Computed values

Formula	Space group	Functional	Calculated single-layer band gap [eV]	Calculated monolayer direct band gap [eV]
AsSe2	C2/m, monoclinic	r²SCAN+rVV10	1.05	1.66